compound & space group & case & functional & frequency at which the normalised accumulated lattice thermal conductivity reaches 50% [cm⁻¹] & frequency at which the normalised accumulated lattice thermal conductivity reaches 90% [cm⁻¹] \\
\hline
ScCl3 & R-3 & evaluated at temperature T = 300 K & r²SCAN+rVV10 & 47 & 124 \\